Computed values

Compound & Symmetry & Theory & Unscreened plasma frequency [eV] & RMS Fermi velocity [×10⁵ m/s] & ρλ [×10⁻¹⁶ Ω m²] & ħω_p,min [eV] & Highest plasma frequency ωp in any direction [eV] & Resistivity × MFP along the best axis [×10⁻¹⁶ Ω m²] \\
\hline
tetragonal Y-Zr-Ga compound YZr₂Ga₄ & I4/mmm & DFT-r2SCAN & 3.86 & 4.04 & 14.3 & 3.24 & 4.87 & 9.28 \\